Simulation summary

HSE06 + SOC predicts that n-type carriers in orthorhombic Na2CuP in Cmcm, orthorhombic has a S (300 K, doping 1e+18 cm⁻³) of -391 uV/K, a S (300 K, doping 1e+19 cm⁻³) of -203 uV/K, a S (300 K, doping 1e+20 cm⁻³) of -80 uV/K and a S (300 K, doping 1e+21 cm⁻³) of -31 uV/K. r2SCAN+U predicts that AcNiF6 in C2/m has a V_zz at the Ni nucleus of 14.4 ×10²¹ V/m², an electric field gradient asymmetry η at the nickel nucleus of 0.21, a modulus of the nickel nuclear quadrupole coupling e²Qq/h of 56.2 MHz, a max. NQR freq. (Ni) of 28.3 MHz, a V_zz at the Ac nucleus of -19.5 ×10²¹ V/m² and an electric field gradient asymmetry η at the actinium nucleus of 0.77. r2SCAN predicts that tetragonal AgBiMo2O8 in I-4m2, tetragonal has a largest purely electronic Pockels coefficient r_el of 1.85 pm/V. r2SCAN+rVV10 with HSE06 band edges gives rhombohedral B13C2(0001) on a hexagonal MgMoN2(0001) substrate (remark: this method failed a lab check: a barrier's change between two metals on one substrate) a barrier height Φ_Bn of 0.88 eV and a barrier height Φ_Bp of 0.40 eV.